compound, symmetry, case, functional, frequency at which the normalised accumulated lattice thermal conductivity for 100 nm crystallites reaches 50% [cm-1], frequency at which the normalised accumulated lattice thermal conductivity for 100 nm crystallites reaches 90% [cm-1]
TiZrCa2O6, P21/c, at T = 600 K, r2SCAN, 98, 318
Cu3Zn(OH)6Cl2, R-3m, at 300 K, r2SCAN, 65, 141
MoCaSbO6, C2/c, at T = 300 K, r2SCAN+U, 75, 264
Co3MgBiO8, R-3m, at T = 600 K, r2SCAN+U, 128, 288
AlTe (aluminum monotelluride), P63/mmc, at T = 600 K, r2SCAN+rVV10, 63, 90
Sn2CdBeP4, I-4, at T = 600 K, r2SCAN, 58, 114
Yb2O2S (ytterbium oxysulfide), P-3m1, at T = 300 K, r2SCAN, 84, 161
HfTiSi2O8, I-4m2, at 300 K, r2SCAN, 116, 329